DFT results

Within r²SCAN, PuCu4Al (space group Cmmm, no. 65) (remark: the magnetic order is undecided) is found to have a maximum local magnetic moment of 4.89 μB and a Fermi-level spin polarization magnitude of 20 %.